{"formula": "BiLuO₃", "sg": "P3m1", "xc": "MACE-MPA-0 (machine-learned potential)", "volume of the unit cell [Å³]": 70.72, "number of formula units Z": 1, "volume per atom [Å³]": 14.14}
{"formula": "Ca₃Sn₂O₇", "sg": "I4/mmm", "xc": "PET-MAD-S 1.6 (machine-learned potential)", "volume of the unit cell [Å³]": 321.4, "number of atoms in the cell": 24, "volume per atom [Å³]": 13.39}
{"formula": "Si₃As₄", "sg": "P31c", "xc": "PET-MAD-S 1.6 (machine-learned potential)", "volume of the unit cell (Z = 4) [Å³]": 652.9, "volume per atom [Å³]": 23.32}
{"formula": "AcIr2Ga4", "sg": "Pnma", "xc": "r²SCAN", "volume of the unit cell (28 atoms) [Å³]": 533.7, "volume per atom [Å³]": 19.06}
{"formula": "NiCuTe", "sg": "F-43m", "xc": "rMS-RPBEl", "volume of the unit cell [Å³]": 196.0, "number of atoms in the cell": 12}
{"formula": "TbRu₂Si₂", "sg": "I4/mmm", "xc": "r²SCAN", "volume of the unit cell [Å³]": 165.7, "number of formula units Z": 2}
{"formula": "Al5InGa2P2As6", "sg": "Pm", "xc": "GGA-PBEsol", "volume of the unit cell [Å³]": 364.7, "number of formula units Z": 1}
{"formula": "MgGa2SnN4", "sg": "I-42m", "xc": "HSE", "volume of the unit cell (Z = 2) [Å³]": 200.5}
{"formula": "Zn2Sn2Sb3As", "sg": "C2", "xc": "r²SCAN", "volume of the unit cell [Å³]": 478.2, "number of formula units Z": 2, "volume per atom [Å³]": 29.89}
{"formula": "SnSi2P3", "sg": "P1", "xc": "vdW-DF3-opt1", "volume of the unit cell (12 atoms) [Å³]": 265.3}
{"formula": "CaNiOs₂O₈", "sg": "Cmmm", "xc": "r2SCAN+U", "volume of the unit cell (24 atoms) [Å³]": 278.4}
{"formula": "Sr₂HgPBi", "sg": "P2₁/m", "xc": "GGA-PBEsol", "volume of the unit cell [Å³]": 316.9, "number of atoms in the cell": 10, "volume per atom [Å³]": 31.69}
{"formula": "In₂Al₂As₃Sb", "sg": "Amm2", "xc": "GGA-PBEsol", "volume of the unit cell [Å³]": 431.2, "number of formula units Z": 2}
{"formula": "Ra(IO₃)₂", "sg": "C2/c", "xc": "GGA-PBE", "volume of the unit cell (36 atoms) [Å³]": 752.4}
{"formula": "LiCdPS₄", "sg": "I-4", "xc": "r²SCAN", "volume of the unit cell (14 atoms) [Å³]": 329.3}
{"formula": "MgGd₆Si₂S₁₄", "sg": "P3", "xc": "PBE+U", "volume of the unit cell [Å³]": 495.0, "number of atoms in the cell": 23, "volume per atom [Å³]": 21.52}
{"formula": "Sr₃In₂P₄", "sg": "Pnnm", "xc": "r²SCAN", "volume of the unit cell [Å³]": 487.4, "number of formula units Z": 2, "volume per atom [Å³]": 27.08}
{"formula": "InScAl₂N₄", "sg": "I-4", "xc": "GGA-PBEsol", "volume of the unit cell [Å³]": 199.3, "number of formula units Z": 2}
{"formula": "Tl2Ba2CuO6", "sg": "I4/mmm", "xc": "GGA-PBEsol", "volume of the unit cell (Z = 2) [Å³]": 343.2, "volume per atom [Å³]": 15.60}
{"formula": "LaMo₂Si₂C", "sg": "P4/mmm", "xc": "r²SCAN", "volume of the unit cell (6 atoms) [Å³]": 98.39, "volume per atom [Å³]": 16.40}
{"formula": "GaAl5As6", "sg": "Pm", "xc": "PET-MAD-S 1.6+D3(BJ) (machine-learned potential)", "volume of the unit cell [Å³]": 270.7, "number of formula units Z": 1}
{"formula": "Sn₅Ge₄Si₃", "sg": "P3m1", "xc": "r²SCAN", "volume of the unit cell (12 atoms) [Å³]": 322.9}
{"formula": "Nb₂O₅", "sg": "P2/m", "xc": "GGA-PBE", "volume of the unit cell (Z = 1) [Å³]": 97.68}
{"formula": "Hf₂V₂O₈(SO₄)", "sg": "Cc", "xc": "r²SCAN", "volume of the unit cell (Z = 4) [Å³]": 1132, "volume per atom [Å³]": 16.64}
{"formula": "SrCa2WO6", "sg": "R-3", "xc": "r²SCAN", "volume of the unit cell (hexagonal axes) [Å³]": 426.0, "number of formula units Z": 3}
{"formula": "PtNiGeSi", "sg": "P2₁/m", "xc": "PET-OMAD-S (machine-learned potential)", "volume of the unit cell [Å³]": 112.2, "number of formula units Z": 2}
{"formula": "CdMnSe₂", "sg": "Cm", "xc": "r²SCAN", "volume of the unit cell (8 atoms) [Å³]": 216.1}
{"formula": "YSc₄AlN₆", "sg": "P4mm", "xc": "MACE-MPA-0 (machine-learned potential)", "volume of the unit cell (Z = 1) [Å³]": 141.3, "volume per atom [Å³]": 11.78}
{"formula": "LiPtIn₂", "sg": "Fm-3m", "xc": "r²SCAN", "volume of the unit cell [Å³]": 280.0, "number of atoms in the cell": 16}
{"formula": "galena (PbS)", "sg": "Fm-3m", "xc": "rSCAN", "volume of the unit cell [Å³]": 211.5, "number of formula units Z": 4}
{"formula": "C₄H₂S₄", "sg": "P1", "xc": "HSE06+D3", "volume of the unit cell [Å³]": 158.7, "number of atoms in the cell": 10}
{"formula": "Ba6SnO8", "sg": "Fm-3m", "xc": "GGA-PBEsol", "volume of the unit cell (Z = 4) [Å³]": 1222, "volume per atom [Å³]": 20.37}